Computed values

Br₄CsCuK (P2₁/m)
functional: r2SCAN+U+rVV10
abs(C_Q) for K: 1.79 MHz
K NQR frequency ν_NQR (highest line): 0.901 MHz
principal EFG component V_zz at the Cu site: -14.8 ×10²¹ V/m²
η_Q(Cu): 0.23
abs(C_Q) for Cu: 78.5 MHz
Cu NQR frequency ν_NQR (highest line): 39.6 MHz

BaAuSb (P63/mmc), neutral Sb vacancy, 24-atom cell, from the pure elements
functional: PBEsol
formation energy: 2.64 eV

AuCu₈Mn₄Ni₃ (P4mm)
functional: r2SCAN
ρ: 9.35 g cm⁻³
ΔE vs. competing phases: 58 meV/atom
cohesive energy E_c: 3.94 eV atom⁻¹
Fermi-level density of states: 0.26 per eV per atom

F₁₀Gd₃Rb (P6₃mc), evaluated at temperature T = 300 K
functional: r2SCAN
frequency at 50% cumulative lattice thermal conductivity: 40 1/cm
frequency at 90% cumulative lattice thermal conductivity: 84 1/cm